{"formula": "Na2AuH5 (sodium gold hydride)", "sg": "I4mm, No. 107", "xc": "hybrid DFT (HSE06)", "calculated E_gap [eV]": 1.70}
{"formula": "Sr4MgS5", "sg": "I4/mmm", "xc": "DFT (r2SCAN)", "direction-averaged hole mass mh (harmonic mean) [mₑ]": 0.691}
{"formula": "Al3TiN4 (aluminum titanium nitride)", "sg": "Pm-3m, No. 221", "case": "dilute limit of Co doping", "xc": "DFT (r2SCAN)", "remark": "it replaces Al; with a chemical potential of -2.23 eV for the replaced atom", "impurity solution energy relative to its pure element [eV]": -1.24}
{"formula": "SnGe4Se4Te", "sg": "R3m", "case": "+1.5% biaxial strain in the (0001) plane, other dimensions held", "xc": "DFT (r2SCAN)", "strain energy per atom [meV/atom]": 3.959, "half-trace of the in-plane stress tensor (compression negative) [GPa]": 1.608}